Simulation summary

Within PBEsol, ordered Na1.5Li0.5Te (P-4m2, #115) is found to have an elastic constant C13 of 14.05 GPa, an elastic constant C33 of 36.69 GPa, an elastic constant C44 of 10.44 GPa, a Poisson's ratio (Voigt–Reuss–Hill average) of 0.283, a polycrystalline longitudinal sound velocity of 3.425 km/s and a transverse elastic wave velocity in the polycrystal of 1.883 km/s.

The (110) surface of TiTaMn (I4mm) (10.7 Å film) was studied in r2SCAN, where its work function equals 4.5 eV.

Within r²SCAN+D3(BJ)-ATM, Sn2TiS3Se3 (P3m1) is found to have an E_f of -0.8 eV per atom.

SnZn2Se4 (I-42m, #121) (at 600 K) was studied in r²SCAN+rVV10, where its lattice contribution to the thermal conductivity parallel to a equals 2.3 W/(m K), its lattice contribution to the b-axis thermal conductivity equals 2.3 W/(m K) and its κ_lat (c axis) equals 3.3 W/(m K).

IrNi6Cu5 (Immm) was studied in TM, where its net spin moment equals 0.2 μB per atom.

Within r2SCAN, Al5Ni2Y (I4/mmm, #139) is found to have a plasma energy ħω_p of 5.43 eV, a root-mean-square Fermi velocity of 7.18 ×10⁵ m/s, a product of resistivity and mean free path of 12.3 ×10⁻¹⁶ Ω m², a minimum plasma energy ħω_p of 4.42 eV, a largest intraband plasma frequency of 5.87 eV and a product of resistivity and electron mean free path along the most favourable axis of 10.5 ×10⁻¹⁶ Ω m².

The C–Sc complex (C_O–Sc_Zr) in baddeleyite (zirconium(IV) oxide) was studied in r2SCAN, where its (+1/-3) level relative to the valence band maximum equals 2.58 eV.

Within r2SCAN, ReP3 (Pnma, #62) is found to have an electron effective mass of 0.58 m0.